r2SCAN meta-GGA run on InSbO4 (P21/c) finished: volume of the unit cell (Z = 4) = 287.8 Å³, volume per atom = 11.99 Å³
MACE-MPA-0+D3(BJ) (machine-learned potential) run on K2SiAs2 (Ibam) finished: volume of the unit cell = 571.0 Å³, number of atoms in the cell = 20
r2SCAN meta-GGA run on BiCs2H (I4mm) finished: volume of the unit cell (8 atoms) = 404.5 Å³, volume per atom = 50.56 Å³
BKS (force field) run on SiO2 (C2) finished: volume of the unit cell (Z = 8) = 423.4 Å³
r2SCAN+rVV10 run on FePdSnGeS4 (Pc) finished: volume of the unit cell = 1415 Å³, number of formula units Z = 10
PET-MAD-S 1.6 (machine-learned potential) run on Ge2Si (C2/c) finished: volume of the unit cell (Z = 8) = 525.2 Å³, volume per atom = 21.88 Å³
HSE06 hybrid DFT run on Nb4SnBa6O18 (R-3m) finished: volume of the unit cell (hexagonal axes) = 1240 Å³, number of atoms in the cell = 87, volume per atom = 14.25 Å³
r2SCAN meta-GGA run on ScPdTe (F-43m) finished: volume of the unit cell = 264.0 Å³, number of atoms in the cell = 12
PBEsol+D3(BJ)-ATM run on CBrN (Pmmn) finished: volume of the unit cell = 125.7 Å³, number of formula units Z = 2
r2SCAN meta-GGA run on AlAsO4 (aluminum orthoarsenate) (P3_121) finished: volume of the unit cell = 247.9 Å³, number of formula units Z = 3
r2SCAN+rVV10 run on TaHfPd2Se6 (P-3m1) finished: volume of the unit cell (10 atoms) = 216.8 Å³
r2SCAN+rVV10 run on B2SeS2 (Cc) finished: volume of the unit cell = 297.4 Å³, number of atoms in the cell = 20
HSE06 hybrid DFT run on AgGa2S3Br (Cm) finished: volume of the unit cell = 340.5 Å³, number of atoms in the cell = 14
PET-OMAD-S (machine-learned potential) run on GaAu2Mg (P6_3/mmc) finished: volume of the unit cell = 142.4 Å³, number of formula units Z = 2
TM run on LaSiO (R-3m) finished: volume of the unit cell (hexagonal axes) = 357.6 Å³, number of formula units Z = 6
r2SCAN meta-GGA run on AuNaClBr (R3m) finished: volume of the unit cell (hexagonal axes) = 345.8 Å³, number of atoms in the cell = 12
r2SCAN meta-GGA run on AgNiO2 (Cm) finished: volume of the unit cell = 582.7 Å³, number of atoms in the cell = 48
r2SCAN+rVV10 run on HfPtBiKO6 (R3) finished: volume of the unit cell (hexagonal axes, 30 atoms) = 388.5 Å³
MACE-MPA-0+D3(BJ) (machine-learned potential) run on Ga3In2P3As2 (R3m) finished: volume of the unit cell (hexagonal axes, 30 atoms) = 705.2 Å³
r2SCAN meta-GGA run on CeRhSi (P213) finished: volume of the unit cell = 253.0 Å³, number of formula units Z = 4
PBEsol+U run on Zn2InNO2 (Cmc21) finished: volume of the unit cell = 292.1 Å³, number of atoms in the cell = 24, volume per atom = 12.17 Å³
HISS+SOC run on Al4AgNi2Co (P4/mmm) finished: volume of the unit cell (Z = 1) = 100.6 Å³, volume per atom = 12.58 Å³
BEEF-vdW run on CoFe3 (P2/m) finished: volume of the unit cell = 46.70 Å³, number of formula units Z = 1, volume per atom = 11.67 Å³
r2SCAN meta-GGA run on Ir2TaTi (P4/mmm) finished: volume of the unit cell = 61.68 Å³, number of formula units Z = 1